Computed values

At the r²SCAN+rVV10 level, monoclinic Cs2TiCl2F4 in C2/m shows an energy above hull of 42 meV/atom, a cohesive energy of 4.51 eV/atom and a density of 3.74 g/cm³. According to r2SCAN, monoclinic Cu2Au8Zn in C2/m has a colour CIELAB (L*) of 84, a colour CIELAB (a*) of 3, a colour CIELAB (b*) of 17 and a colour CIELAB (C*) of 17. Measurements on SnO2 (tetragonal, P42/mnm) find a formation enthalpy of -577.63 kJ/mol (298 K). According to r2SCAN, columbite-type tin dioxide has a formation energy of -1.85 eV per atom. According to r2SCAN, trigonal BiTiNbO6 in P-31c has a field gradient Vzz (Bi) of -6.65 ×10²¹ V/m², a field gradient's asymmetry (Bi) of 0.00, a quadrupole coupling size (Bi) of 67.9 MHz, a highest NQR line (Bi) of 11.3 MHz, a field gradient Vzz (Ti) of 0.38 ×10²¹ V/m² and a field gradient's asymmetry (Ti) of 0.00. According to r2SCAN, an a-SiO2/largely crystalline HfO2 stack with a dipole layer of 75% Cs/25% Mg oxide (remark: a learned potential made the glass) has an added thickness of 3.334 Å and an energy per cation from its crystalline oxide of -1.215 eV. At the vdW-DF2 level, a (100) thin film of Ni2AgSn (approximately 9 Å in thickness, {0001}-oriented in the parent hexagonal frame, antimony in place of the outermost tin) shows a work function of 4.48 eV. At the HSE06 level, monoclinic Na3La2NdTe6 in C2/m (remark: 4f levels left out) shows a calculated least direct gap of 2.34 eV, a calculated band gap with spin-orbit coupling of 1.69 eV and a calculated least direct gap with spin-orbit coupling of 2.22 eV. At the r2SCAN level, orthorhombic BaCaO2 in Pnma (T = 600 K) shows a frequency below which heat is carried (50%) of 57 cm-1 and a frequency below which heat is carried (90%) of 289 cm-1. At the mBEEF level, the point defect H_i^{0} in hexagonal Ti2PBi in P63/mmc (supercell size: 32 atoms, reference: pure elements) (remark: doubtful: it includes the strain energy of another functional's geometry) shows a formation energy of 0.88 eV. At the r²SCAN+rVV10 with HSE06 band edges level, NaMgAs(001) [P4/nmm] contacted by TiSi2(111) [Fddd] (remark: this method failed a lab check: a barrier's change between two metals on one substrate) shows an electron barrier of 1.15 eV and a hole barrier of 0.60 eV. According to r²SCAN+rVV10, CuAu(101) on a MoO2(−101) substrate has a work of separation of 0.80 J/m², a work of adhesion (at most twice the metal's surface energy) of 0.80 J/m², a contact angle of 115 degrees and a spacing of 2.03 Å. According to r²SCAN+rVV10, monoclinic C10H6Br2O2 in P21/c has a calculated least direct gap of 2.88 eV.